First-principles data

formula; symmetry; theory; result
Hf4GaAlN2; Amm2, #38; GGA-PBEsol; "unit cell volume 243.4 Å³; number of atoms in the cell 16"
Co2Zn3; I4/mmm, #139; optB86b-vdW; "unit cell volume 120.6 Å³; number of formula units Z 2"
lawsonite (CaAl2Si2O7(OH)2·H2O); Cmcm, #63; vdW-DF3-opt2; "unit cell volume 679.4 Å³; number of atoms in the cell 76; volume per atom 8.940 Å³"
In3Al2P3As2; R3m; PET-OMat-S (machine-learned potential); "unit cell volume (hexagonal axes) 757.1 Å³; number of formula units Z 3"
Cu2SiS3; Imm2, #44; r²SCAN; unit cell volume (12 atoms) 209.3 Å³
bismuth oxytelluride (Bi2O2Te); I4/mmm, #139; r²SCAN; "unit cell volume 203.5 Å³; number of formula units Z 2"
BaSrMnZn2As2O2; I4mm, #107; r²SCAN; "unit cell volume 333.5 Å³; number of formula units Z 2; volume per atom 18.53 Å³"
Hf3AuN; Pm-3m; OFR2; "unit cell volume (Z = 1) 82.72 Å³; volume per atom 16.54 Å³"